Computed values

| Compound | Symmetry | Theory | Result |
|---|---|---|---|
| monoclinic zirconium dioxide | - | CHGNet 0.3.0 (machine-learned potential) | unit cell volume (Z = 4) 147.0 Å³ |
| Mn3FeSi4 | R3 | revPBE | unit cell volume (hexagonal axes, Z = 3) 276.1 Å³ |
| TaW6Al | P4/mmm | r2SCAN | volume of the unit cell 128.4 Å³; number of atoms in the cell 8; volume per atom 16.05 Å³ |
| α-calcium fluoride | - | LDA | unit cell volume 151.1 Å³; number of atoms in the cell 12 |
| BaInReO6 | P-6c2 | r2SCANh | conventional cell volume (18 atoms) 285.1 Å³ |
| LaZn2 | Imma | PBEsol | cell volume (Z = 4) 253.7 Å³ |
| MnCo3 | P4/mmm | PBEsol | conventional cell volume 43.89 Å³; number of formula units Z 1; volume per atom 10.97 Å³ |
| In3B3N4P2 | Amm2 | rev-vdW-DF2 | unit cell volume (24 atoms) 374.2 Å³; volume per atom 15.59 Å³ |
| sodium oxide (Na2O) | Pn-3m | PBEsol | volume of the conventional unit cell (6 atoms) 125.4 Å³ |
| NaAgCl2 | P-3m1 | PBEsol | unit cell volume (12 atoms) 251.9 Å³ |
| CaO6Br2 | C2/c | MACE-MPA-0 (machine-learned potential) | volume of the unit cell (Z = 4) 583.4 Å³; volume per atom 16.20 Å³ |
| tin diselenide (SnSe2) | Fd-3m | r2SCAN+rVV10 | unit cell volume 1275 Å³; number of atoms in the cell 48; volume per atom 26.57 Å³ |
| GeVO(PO4) | P21/c | r2SCAN+U | volume of the conventional unit cell (32 atoms) 374.7 Å³; volume per atom 11.71 Å³ |
| zirconium monotelluride (ZrTe) | I41md | MACE-MPA-0 (machine-learned potential) | cell volume 190.2 Å³; number of formula units Z 4 |
| CsLiNd2Se4 | Cmcm | r2SCAN+rVV10 | unit cell volume 945.0 Å³; number of formula units Z 4 |
| B2 TiCu | Pm-3m | r2SCAN | volume of the unit cell 28.74 Å³; number of formula units Z 1 |